First-principles data

Hf₂Zr₆Fe in P-62m by r²SCAN => largest spin moment within a sphere 1.40 μB
Cu₂Sc₂Ge₄O₁₃ in P2₁/m by r2SCAN+U => largest spin moment within a sphere 0.72 μB, best other order less best altermagnet -10 meV per magnetic atom